Cs9(CN)2Cl7 (space group Cm) by r2SCAN -> net moment 0.00 μB/formula unit
Cu2GaFeO4 (space group P-6m2) by PBEsol+SOC (remark: another spin order may be lower) -> net moment 4.13 μB/formula unit
hexagonal FeIrGa (space group P-62m) by optPBE-vdW -> net moment 2.94 μB/formula unit
triclinic C28H26CuN4O10 (space group P-1) by r2SCAN+rVV10 -> net moment 1.00 μB/formula unit